Calculations on NbPt in Pmma with SevenNet-0 (machine-learned potential) yield a unit-cell volume of 66.65 Å³ and a number of atoms in the cell of 4.
Calculations on arsenic monosulfide in C2/c with r2SCAN+rVV10 yield a unit cell volume of 801.9 Å³, a number of formula units Z of 4 and a volume per atom of 25.06 Å³.
With DFT-r2SCAN, we obtain for Tl4AgBr3I2 in C2/m a unit cell volume of 733.8 Å³ and a number of atoms in the cell of 20.
Calculations on NaLaCo2O5 in P212121 with r2SCAN+U yield a unit cell volume (36 atoms) of 455.4 Å³.
Calculations on Ba4SbP in P4/mmm with DFT-r2SCAN yield a cell volume V of 251.7 Å³ and a number of formula units Z of 1.
With EAM (force field), we obtain for MoCu2 in Fd-3m a volume of the unit cell (24 atoms) of 323.1 Å³.
With r2SCAN+D3(BJ), we obtain for Pt2Se3Te in P1 a cell volume V of 130.3 Å³ and a number of formula units Z of 1.
Calculations on VCu3 in P63/mmc with DFT-HSE06 (remark: not the ground state) yield a volume of the conventional unit cell (8 atoms) of 105.7 Å³.
With DFT-PBEsol, we obtain for NbNi2Al in P4/mmm a unit cell volume (Z = 1) of 50.86 Å³.
With SevenNet-l3i5+D3(BJ) (machine-learned potential), we obtain for AlGaTe2 in Cm a unit cell volume of 735.3 Å³ and a number of formula units Z of 6.
With DFT-PBEsol, we obtain for CrFe2Pd8 in C2/m (remark: not the ground state) a unit cell volume of 308.5 Å³, a number of atoms in the cell of 22 and a volume per atom of 14.02 Å³.
With DFT-PBEsol, we obtain for WMn in P4/mmm a cell volume V of 26.32 Å³, a number of formula units Z of 1 and a volume per atom of 13.16 Å³.